Formula; Space group; Functional; Permittivity at 633 nm (ε1); Permittivity at 633 nm (ε2)
trigonal Pd₁₃Tl₉; P3̄m1, #164; r²SCAN; -8.1; 17
AuSn; Fddd; r²SCAN; -25; 21
Li2BaZn2Si2; R-3m; r²SCAN; 6.7; 8.4
orthorhombic BaPtCuAl₅; Imm2, #44; r²SCAN; 1.9; 22
CaBe2Ge2-type LaIr₂Si₂; -; r²SCAN; 1.7; 14
orthorhombic Sr₂Cu₃Si₅; Ibam, #72; r²SCAN; 5.3; 19
DyRhIn; P-62m; r²SCAN; 0.49; 13
monoclinic BaBi₂; C2/m, #12; r2SCAN+rVV10; 1.5; 14
monoclinic Tm₂Mo₃Si₄; P2₁/c, #14; r²SCAN; 6.9; 19
orthorhombic Ti₆MoIr₅; Cmmm, #65; r²SCAN; 15; 33
tetragonal Ni₂ZnGa; P4/mmm, #123; r²SCAN; -4.4; 10
tetragonal SrMg₂In₂; P4/nmm, #129; r²SCAN; -5.0; 16
orthorhombic LaNi₅In₇; Imm2, #44; r²SCAN; 1.6; 18
cubic Ca₂Pt₂O₇; Fd3̄m, #227; r²SCAN; 4.8; 0.88
tetragonal Ca₂La₄Bi₃N₂; I4/mmm, #139; r2SCAN+rVV10; 12; 6.3
tetragonal LaAu₂Sn₂; I4/mmm, #139; r²SCAN; -1.5; 21
Nb8Mo; I4/mmm; r²SCAN; -2.4; 22
BaZnSi; P63/mmc; r²SCAN; 3.0; 11
orthorhombic La₂Cu₅Ga₃; Ibam, #72; r²SCAN; -7.8; 12
orthorhombic Sc₃BC₃; Cmcm, #63; r²SCAN; 5.8; 10
monoclinic ScHf₅N₅; C2/m, #12; r²SCAN; -5.7; 16
monoclinic Sr₂GaBiAs; P2₁/m, #11; r2SCAN+rVV10; 5.9; 6.5
tetragonal Sc₂Pd₉In; P4/mmm, #123; r²SCAN; 12; 26
hexagonal Sc₄SiN₂S; P6̄m2, #187; r²SCAN; 1.4; 9.0